Calculated properties

formula, symmetry, theory, maximum principal long-wavelength index of refraction, Wemple–DiDomenico oscillator energy [eV]
In₂GeTe₄, "I4̄, no. 82", "r2SCAN+rVV10 with the gap of HSE06, with independent particles", 3.26, 3.0
SnGeSiO₆, "P312, no. 149", "r2SCAN with the gap of HSE06, with independent particles", 1.89, 11.5